r²SCAN+U predicts that Y2NiMnO6 in C2/m has a field gradient Vzz (Mn) of 1.20 ×10²¹ V/m², a field gradient's asymmetry (Mn) of 0.47, a quadrupole coupling size (Mn) of 9.60 MHz and a highest NQR line (Mn) of 2.77 MHz.

r²SCAN+rVV10 gives ZrTeSe in P63mc an elastic constant (C11) of 89.8 GPa, an elastic constant (C12) of 20.8 GPa, an elastic constant (C13) of 10.4 GPa, an elastic constant (C33) of 32.3 GPa and an elastic constant (C44) of 5.5 GPa.